{"formula": "MoVTe₄", "sg": "P-6m2", "xc": "rVV10", "net spin moment [μB per atom]": 0.2}
{"formula": "carbon dioxide (CO₂)", "sg": "P4₂/mnm", "case": "initialized in the P42/mnm phase", "xc": "PBEsol+D3(BJ)", "remark": "doubtful: it includes the strain energy of another functional's geometry", "total energy with respect to the Pa-3 structure [meV/atom]": 5.00}
{"formula": "NiCu4Sn", "sg": "F-43m", "case": "on the lattice of AuCu4Sn", "xc": "r²SCAN", "theoretical electronic band gap [eV]": 0.0}
{"formula": "Bi₂Pd₅Te₆Br₂", "sg": "P-3m1", "xc": "r2SCAN+rVV10", "net spin moment [μB per atom]": 0.0}
{"formula": "Hf2Si on Si(001)", "xc": "r2SCAN with HSE06 band edges", "remark": "this method failed its lab check", "n-type Schottky barrier [eV]": 0.32, "p-type Schottky barrier [eV]": 0.80}
{"formula": "Rb₂LaReN₄", "sg": "I-4", "xc": "r²SCAN", "V/N [Å3/atom]": 21}
{"formula": "Y₆Ge₂SiTe₃", "sg": "C2/m", "xc": "r2SCAN+rVV10", "N(E_F) including spin-orbit coupling [per eV per atom]": 0.11}
{"formula": "Fe₂AlGe", "sg": "Fm-3m", "xc": "r²SCAN", "electronic density of states near the Fermi level (within about 0.2 eV) [states/eV per atom]": 0.705, "average Fermi velocity [10⁵ m/s]": 3.430, "near-E_F spin polarization [%]": -47.16, "largest on-site spin moment [μB]": 0.193}
{"formula": "TaZrTi2O8", "sg": "P422", "xc": "r²SCAN", "V/N [Å3/atom]": 10}
{"formula": "amorphous nickel-cobalt-silicon (56 at.% Ni, 29 at.% Co and 15 at.% Si)", "xc": "r²SCAN", "remark": "a learned potential made the glass", "mass density ρ_m [g cm⁻³]": 8.253, "mean coordination number": 12.229, "average bond length d_avg [angstrom]": 2.481, "formation energy relative to the pure elements [eV/atom]": -0.087}
{"formula": "K₂SmP₂S₇", "sg": "C2", "xc": "r2SCAN+rVV10 and r2SCAN", "remark": "signs depend on the cell's orientation", "piezoelectric coefficient e34 [C/m²]": 0.00, "piezoelectric coefficient e36 [C/m²]": 0.02}
{"formula": "TaPd₄In", "sg": "C2/m", "xc": "r²SCAN", "reflectance at a wavelength of 450 nm [%]": 50, "reflectance at a wavelength of 550 nm [%]": 53, "reflectance at a wavelength of 633 nm [%]": 54, "reflectance at a wavelength of 650 nm [%]": 54}
{"formula": "V₃AlC₂", "sg": "P6₃/mmc", "xc": "r²SCAN", "T_c (μ* = 0.10) [K]": 0.00, "T_c (μ* = 0.16) [K]": 0.00}
{"formula": "CsBr₄", "sg": "P2₁/c", "xc": "r2SCAN+rVV10", "main component V_zz of the EFG tensor at Cs [×10²¹ V/m²]": -1.93, "Cs-site field-gradient asymmetry parameter": 0.88, "magnitude of the Cs quadrupole coupling constant [MHz]": 0.160, "highest Cs NQR frequency [MHz]": 0.031}
{"formula": "K₃LiIr₂O₉", "sg": "P6₃/mmc", "xc": "r²SCAN", "ΔH_f [eV/atom]": -1.2}
{"formula": "Cu₂HgSiS₄", "sg": "I-42m", "xc": "r²SCAN", "remark": "signs depend on the cell's orientation", "piezoelectric coefficient e14 [C/m²]": -0.59, "piezoelectric coefficient e36 [C/m²]": -0.05}
{"formula": "LiRh₃Sn₅", "sg": "Pbcm", "xc": "r²SCAN", "average volume of lithium atoms by Bader partitioning [Å³]": 3.4, "average volume of rhodium atoms by Bader partitioning [Å³]": 19.8, "average volume of tin atoms by Bader partitioning [Å³]": 21.6}
{"formula": "SrTiP₂O₈", "sg": "C2/m", "xc": "PET-OMat-S (machine-learned potential)", "lowest zone-center optical phonon frequency (negative if imaginary) [cm^-1]": 20.72}
{"formula": "PbSi23Se48", "sg": "C2", "case": "(10-1) surface", "xc": "r2SCAN+rVV10", "E_surf [J m⁻²]": 0.1}
{"formula": "Mg₉InBi₂", "sg": "P4/mmm", "xc": "r²SCAN", "mean Bader charge on magnesium atoms [e]": 1.03, "mean Bader charge on indium atoms [e]": -3.83, "mean Bader charge on bismuth atoms [e]": -2.70}
{"formula": "La2YRh", "sg": "Pnma", "xc": "r²SCAN", "orbital-resolved DOS at E_F for La 5d (eV⁻¹ per La atom)": 0.89, "orbital-resolved DOS at E_F for La 4f (eV⁻¹ per La atom)": 0.082, "orbital-resolved DOS at E_F for Y 4d (eV⁻¹ per Y atom)": 0.85, "orbital-resolved DOS at E_F for Rh 4d (eV⁻¹ per Rh atom)": 0.24}
{"formula": "Ce4Rh12Si", "sg": "Im-3m", "xc": "r²SCAN", "unscreened plasma frequency [eV]": 3.71, "Fermi-surface rms average of v_F [×10⁵ m/s]": 3.05, "ρ·λ [×10⁻¹⁶ Ω m²]": 11.7}
{"formula": "MnFeTi(PO₄)₃", "sg": "R3c", "case": "evaluated at temperature T = 300 K", "xc": "r2SCAN+U", "median MFP of heat-carrying phonons [nm]": 34, "median group velocity of heat-carrying phonons [km/s]": 3.9, "median lifetime of the phonons responsible for heat conduction [ps]": 6.5}
{"formula": "Zr₄RhGa", "sg": "I422", "xc": "r²SCAN", "net spin moment [μB per atom]": 0.0}